First-principles data

With r2SCAN, we obtain for crystalline W$_{3}$Zr deposited on a-Al$_{2}$O$_{3}$ (remark: a learned potential made the glass; this method failed its lab check) an effective work function of 3.876 eV.

Calculations on Ru$_{3}$Ta deposited on a-HfO$_{2}$ with r2SCAN (remark: a learned potential made the glass; this method failed a lab check: effective work function on HfO₂) yield an effective work function of 4.153 eV.

With r2SCAN, we obtain for AlBa deposited on a-HfSiO$_{4}$ (remark: a learned potential made the glass; this method failed a lab check: effective work function on HfO₂) an effective work function of 3.51 eV.

With r2SCAN, we obtain for AuIr deposited on a-HfO$_{2}$ (remark: a learned potential made the glass; this method failed a lab check: effective work function on HfO₂) an effective work function of 4.706 eV.